DFT results

zinc-blende BeS in F-43m by BSE on r²SCAN -> linear dichroism of the S K edge 0.00 Mb, depth of the S K edge's first peak under the conduction band by the Bethe-Salpeter equation -2.2 eV